First-principles data

Within PET-MAD-S 1.6 (machine-learned potential), LiZnAs [P4/nmm] is found to have a lowest zone-center optical phonon frequency (negative if imaginary) of 94.78 cm⁻¹.

Within DFT (r2SCAN), CoNi2Ga [P4/mmm] (-1% biaxial strain in the (001) plane) is found to have a lowest zone-center optical phonon frequency (negative if imaginary) of 170.4 cm⁻¹.